Cs₃Cu₂I₅ (#62) by rVV10 → conventional cell volume (40 atoms) 1674 Å³
Hf₃Co₂Si₃ (#63) by PET-MAD-S 1.6 (machine-learned potential) → volume of the unit cell 477.9 Å³, number of formula units Z 4